Simulation summary

* TlLiCs₂Br₆ (space group Fm-3m): r²SCAN+rVV10 volume of the conventional unit cell (Z = 4) 1300 Å³
* BiCoO₅P (space group P2₁/c): r²SCAN+U unit cell volume 410.9 Å³, number of formula units Z 4, volume per atom 12.84 Å³
* ZnSc₂S₄ thiospinel: PET-OMAD-S (machine-learned potential) cell volume 1124 Å³, number of formula units Z 8
* Al₃Pd₂Fe (space group P4/mmm): AM05 conventional cell volume (Z = 1) 78.82 Å³
* SnInTe₃ (space group P-31m): optPBE-vdW volume of the conventional unit cell (10 atoms) 364.5 Å³, volume per atom 36.45 Å³
* spinel germanium(IV) nitride: DFT (r2SCAN) cell volume V (Z = 8) 554.5 Å³
* Y2O2Se (space group P-3m1): PET-OMAD-S (machine-learned potential) unit cell volume 84.24 Å³, number of formula units Z 1
* RhKF₄ (space group C2/c): DFT (r2SCAN) volume of the unit cell (24 atoms) 339.8 Å³
* Ag₂AsSe₃ (space group Imm2): r²SCAN+rVV10 volume of the conventional unit cell (12 atoms) 302.0 Å³
* ordered Mg₀.₂₅Cd₀.₇₅Se (space group P-43m): DFT (r2SCAN) cell volume V 225.5 Å³, number of atoms in the cell 8
* rutile magnesium fluoride (space group P4₂/mnm): r²SCAN+D4 volume of the conventional unit cell (Z = 2) 64.62 Å³, volume per atom 10.77 Å³
* CuAu₂Ti (space group P4/mmm): DFT-PBEsol unit cell volume 61.27 Å³, number of atoms in the cell 4
* Mg₂PoSe (space group I-42d): r²SCAN+rVV10 volume of the conventional unit cell 492.0 Å³, number of formula units Z 4
* Zr₂S₃Se (space group P3m1): r²SCAN+rVV10 unit-cell volume 140.8 Å³, number of formula units Z 1
* NiMn₂Zr₃ (space group P4/mmm): DFT (r2SCAN) unit-cell volume (6 atoms) 107.9 Å³
* InCuAgSc (space group F-43m): DFT (r2SCAN) volume of the conventional unit cell 283.1 Å³, number of formula units Z 4